Calculated properties

Crystal; Space group; Case; Functional; Remark; Result
Li1 S1 Se1 Tl1; Cc; -; DFT (PBEsol); doubtful; "orientationally averaged electronic relative permittivity εr,∞ 7.377; long-wavelength index of refraction (isotropic average) 2.716"
WMo3Se2S6; P3m1; -; r2SCAN+rVV10; without LO-TO splitting; highest optical phonon frequency at Γ 468 cm⁻¹
Ni1 O6 V2; C2/m; (201̄) facet; r2SCAN+U+rVV10; -; "depth of the valence band maximum below the vacuum level in semilocal DFT 9.24 eV; surface semi-local DFT electron affinity (EA) 6.72 eV"
Br1 Mg1 N1 Sr1; R3̄m; -; DFT (PBEsol); -; effective mass of electrons 0.22 m_0
ordered HfSi₁.₅Ge₂.₅; R3m; -; PET-OMat-S (machine-learned potential); without LO-TO splitting; highest optical phonon frequency at Γ 361 cm⁻¹
H1 K1 Se1; R3m; -; DFT (PBEsol); -; second-order elastic constant C44 9.65 GPa
Ca2 Ir2 Rh1; Immm; -; DFT (r2SCAN); -; "plasma frequency 5.21 eV; rms Fermi velocity ⟨v_F²⟩^(1/2) 7.40 ×10⁵ m/s; product of electrical resistivity ρ and carrier mean free path λ 14.6 ×10⁻¹⁶ Ω m²; min. plasma freq. 1.28 eV; largest principal plasma frequency 6.72 eV; ρλ along the most favorable axis 9.09 ×10⁻¹⁶ Ω m²"
ordered PbTe₀.₈Se₀.₂; I4/mmm; -; r2SCAN+rVV10; -; magnetic moment 0.0 Bohr magnetons per atom
ordered Zr₀.₂₅Ti₀.₇₅N; Pm3̄m; -; DFT (r2SCAN); -; B0 282 GPa
K2 O3 Re1; Immm; -; DFT (PBEsol); -; formation energy per atom -1.6 eV/atom
Mg1 S3 Zn2; P6₃mc; -; PBEsol+D3; -; "calculated widest band gap in the vicinity of the Fermi level 2.240 eV; calculated occupied-unoccupied gap 2.240 eV"
ZrCu2Ge2; I4/mmm; -; DFT (r2SCAN); -; ρλ along the worst axis 19.3 ×10⁻¹⁶ Ω m²
Cu3 Ta1 Te4; P4̄3m; Ta-on-Cu antisite defect (Ta_Cu), Δμ at the growth limit of lowest defect ΔHf; r2SCAN+rVV10 with HSE06 band edges; -; formation energy with the Fermi level at midgap 2.15 eV
Ag1 Ca6 In2; P4₂/mnm; -; DFT (r2SCAN); -; electronic density of states at the Fermi level N(EF) 0.32 per eV per atom
C1 Hf2; Fd3̄m; -; DFT (r2SCAN); -; electronic density of states at the Fermi level N(EF) 0.32 per eV per atom
HoRh(110)/cubic zinc sulfide (110) contact; -; -; r2SCAN+rVV10 with HSE06 band edges; "this method failed a lab check: a barrier's change between two metals on one substrate; 4f levels left out"; "φBn 1.15 eV; φBp 2.26 eV"
Dy1 Fe6 Ga6; Immm; -; DFT (r2SCAN); -; "elastic tensor component C44 51.1 GPa; elastic tensor component C55 76.9 GPa; elastic tensor component C66 57.5 GPa"
ordered SiSe₀.₅S₁.₅; Cm; -; r2SCAN+rVV10 shifted to the HSE06 gap; -; "refractive index in the long-wavelength limit 2.12; ε_inf 4.50; RI at 589 nm 2.19; static electronic birefringence 0.236; optical anisotropy Δn (589 nm) 0.259; Abbe coefficient 24"
ordered Hf₀.₂₅Zr₀.₇₅Ru; Pmmm; -; DFT (r2SCAN); -; "position of the reflectivity dip 460 nm; R_min at the reflectivity dip 47 %"
Ba1 O10 Sc2 Si3; P2₁/m; Ba-on-Sc antisite defect (Ba_Sc); r2SCAN with HSE06 band edges; further charges may be stable; "E(0/-1) - E_VBM 1.62 eV; E_CBM - E(0/-1) 5.22 eV"
As1 Mg2 Pd9; P4/mmm; -; DFT (r2SCAN); -; mean atomic volume 15 Å3/atom
Ag1 O8 S2 V1; R3̄; -; r2SCAN+SOC; -; "m_orb(V) for M ∥ c -0.028 μ_B; vanadium orbital moment m_orb for S ∥ a -0.034 μ_B"
O6 Pb1 Ti2; C2/m; -; DFT (r2SCAN); -; "mean atoms-in-molecules (AIM) charge on Pb 2.20 e; mean atoms-in-molecules (AIM) charge on Ti 2.36 e; mean atoms-in-molecules (AIM) charge on O -1.15 e"
Ge5Si; P21/m; (010) surface, 4.0 Å film, hydrogen-capped; DFT (r2SCAN); -; valence band maximum below the vacuum level 5.1 eV